Simulation summary

We ran DFT-r2SCAN on cubic NbMnCoAl (F-43m, No. 216) and found that its energy above hull is 108 meV/atom, its cohesive energy is 4.74 eV/atom and its density is 7.53 g/cm³.

We ran r²SCAN+rVV10 on tetragonal ordered Ca4Sb2.5P0.5 (I-4, No. 82) and found that its formation energy is -1.2 eV/atom.

When monoclinic La2ZnO4 (C2/m, No. 12) is calculated with DFT-r2SCAN (remark: has imaginary modes; without LO-TO splitting), the highest zone-center phonon frequency is 665 cm-1.

When monoclinic CsAg(NO3)2 (C2/m, No. 12) is calculated with r²SCANh, the calculated band gap is 4.1 eV.

When a silicon atom occupying a gallium lattice site in cubic Sc3Ga5O12 (Ia-3d, No. 230) (24d: 0.38, 0, 0.25) is calculated with r²SCAN with HSE06 band edges (remark: further charges may be stable), the transition level above valence band (+1/0) is 4.97 eV and the transition level below conduction band (+1/0) is 0.47 eV.

When trigonal HfZrSnC (P-3m1, No. 164) is calculated with WC, the calculated band gap is 0.0 eV.

When MnHBr4 (P-1) is calculated with r²SCAN+U+rVV10, the mean Bader charge (Mn) is 1.42 e, the mean Bader charge (H) is 0.24 e and the mean Bader charge (Br) is -0.41 e.

When cubic Mg6PdO8 (Fm-3m, No. 225) (for T = 600 K) is calculated with DFT-r2SCAN, the frequency below which heat is carried (50%) is 108 cm-1 and the frequency below which heat is carried (90%) is 369 cm-1.

We ran DFT-r2SCAN on monoclinic ZrIrZn11 (C2/m, No. 12) and found that its states at Fermi level with spin-orbit coupling is 0.29 per eV per atom and its cohesive energy with spin-orbit coupling is 2.37 eV/atom.

We ran r²SCAN with HSE06 band edges on copper at an interstitial site in coesite (silicon(IV) oxide) (remark: further charges may be stable) and found that its transition level above valence band (+2/+1) is 1.42 eV and its transition level below conduction band (+2/+1) is 6.29 eV.

We ran DFT-r2SCAN on orthorhombic Ga6AsSb5 (Pmm2, No. 25) and found that its lattice constant a is 4.288 Å, its lattice constant b is 12.87 Å, its lattice constant c is 6.037 Å, its density is 5.491 g/cm³ and its mean distance to the nearest neighbour is 2.590 Å.

When the orthorhombic LaAsTe (001)/orthorhombic Ba5Sb4 (001) interface is calculated with r²SCAN+rVV10 with HSE06 band edges, the conduction offset (film less substrate) is -0.493 eV.

We ran r²SCAN with HSE06 band edges on an oxygen vacancy in CaTi2O4-type magnesium aluminium oxide (8f lattice site located at 0, 0.27, 0.61) (remark: further charges may be stable) and found that its zero phonon line (electron capture at charge +2) is 3.57 eV, its relaxation energy (electron capture at charge +2) is 1.73 eV, its mean phonon energy (electron capture at charge +2) is 72 meV, its lower bound on the Huang Rhys factor (electron capture at charge +2) is 23.8, its classical barrier to nonradiative capture (electron capture at charge +2) is 0.49 eV and its emission peak if radiative (electron capture at charge +2) is 1.85 eV.

We ran DFT-r2SCAN on 155Gd Mössbauer spectroscopy of Heusler GdCu2In and found that its isomer shift against a source in SmPd3 (Gd) is 0.42 mm/s and its quadrupole coupling (Gd) is -0.02 mm/s.

We ran DFT-r2SCAN on orthorhombic LuVO4 (lutetium vanadate) (Cmcm, No. 63) and found that its lattice constant a is 5.764 Å, its lattice constant b is 8.595 Å and its lattice constant c is 6.924 Å.

When rhombohedral CaHfAs2 (R-3m, No. 166) is calculated with DFT-r2SCAN, the resistivity times mean free path along worst axis is 94.1 ×10⁻¹⁶ Ω m².

We ran DFT-r2SCAN on monoclinic LiAg(NO3)2 (C2/c, No. 15) and found that its mean electron effective mass is 1.90 m_e.

We ran DFT-r2SCAN on 4H-carborundum and found that its calculated band gap is 2.6 eV. As measured, it has a band gap of 3.26 eV (4H, indirect).

We ran PET-MAD-S 1.6 (machine-learned potential) on monoclinic Zr2Au4Ga3 (C2/m, No. 12) and found that its formation energy is -0.4 eV/atom.

We ran DFT-r2SCAN on Ti8Zn2C3N3 (P-3m1) and found that its electrons per atom (filled shells, N 2p) is 4.2 and its band centre from the Fermi level (filled shells, N 2p) is -5.46 eV.

We ran r²SCAN+rVV10 on Ti2Te3Se (Pm) and found that its bulk modulus is 30 GPa.

We ran DFT-r2SCAN on hexagonal Y5MgAl3 (P63/mcm, No. 193) and found that its interband ε2 (3 eV) is 11 and its interband ε2 (5 eV) is 6.8.

We ran SCAN on Bi2Rh2O7 (Fd-3m) and found that its volume is 12 Å³/atom.

When nitrogen at an interstitial site in monoclinic hafnium(IV) oxide (P21/c, No. 14) is calculated with DFT-HSE06 (remark: N_i can rearrange into a lower defect), the metastable transition level above valence band (-1/-2) is 4.48 eV and the metastable transition level below conduction band (-1/-2) is 1.21 eV.